Simulation summary

## Hf3ZrO8 (P-1), electrons
HSE06 + SOC results
highest power factor over relaxation time (300 K): 7.2 ×10¹⁰ W/(m K² s)
highest power factor over relaxation time (600 K): 17 ×10¹⁰ W/(m K² s)
highest power factor over relaxation time (900 K): 27 ×10¹⁰ W/(m K² s)